Simulation summary

crystal  method  remark  n-type Schottky barrier height [eV]  p-type Schottky barrier height [eV]
TiN(100)/Rb2Te(111) contact, coincidence cell 2  r²SCAN+rVV10 with HSE06 band edges  this method failed a lab check: a barrier's change between two metals on one substrate  0.313  2.21